Computed values

| compound | symmetry | case | theory | lowest q = 0 optical phonon frequency ν_opt (minus sign if imaginary) [cm⁻¹] |
|---|---|---|---|---|
| 1T-palladium diselenide | P-3m1 | uniaxial [0001] strain of -2% | HSE06 hybrid DFT | 142.8 |
| Hf-Pt-Al compound HfPtAl | P63/mmc | - | HISS | -69.52 |